Calculated properties

Task: estimate the SevenNet-l3i5 (machine-learned potential) result for Tl2CO in P3m1.
Answer: unit-cell volume (4 atoms) 75.56 Å³

Q: What does GGA-PBE give for L12 Pt3Pb in Pm-3m?
A: The volume of the unit cell (Z = 1) is 70.44 Å³ and the volume per atom is 17.61 Å³.

Q: What does MACE-MPA-0 (machine-learned potential) give for NbRh5 in Cmmm?
A: The cell volume is 176.8 Å³, the number of atoms in the cell is 12 and the volume per atom is 14.73 Å³.

Q: What does SevenNet-l3i5 (machine-learned potential) give for orthorhombic lanthanum orthoborate?
A: The unit cell volume (Z = 4) is 252.6 Å³.

Q: What does r²SCAN+rVV10 give for Na2ZnI4 in I-42m?
A: The unit cell volume is 592.8 Å³ and the number of formula units Z is 2.

Q: What does r²SCAN give for Ti15ReSi16 in Cm?
A: The volume of the conventional unit cell (64 atoms) is 934.4 Å³.

Q: What does r²SCAN+rVV10 give for CoGeS4 in P2?
A: The cell volume V is 901.4 Å³, the number of atoms in the cell is 48 and the volume per atom is 18.78 Å³.

Q: What does HSE give for Ta4AlC3 in P6_3/mmc?
A: The unit cell volume (Z = 2) is 203.2 Å³.

Task: estimate the r²SCAN result for Cu2Mo2O5 in P-1.
Answer: cell volume V 833.8 Å³ and number of formula units Z 8

Task: estimate the PET-OMat-S (machine-learned potential) result for Pb2CaNBi in P4/mmm.
Answer: unit cell volume 129.8 Å³ and number of formula units Z 1

Q: What does GGA-PBEsol give for MgSiSb2 in R-3m?
A: The cell volume (hexagonal axes, Z = 3) is 282.2 Å³ and the volume per atom is 23.52 Å³.

Q: What does r²SCAN+rVV10 give for Sr3Pt4Sb4 in Immm?
A: The volume of the unit cell (Z = 2) is 559.5 Å³.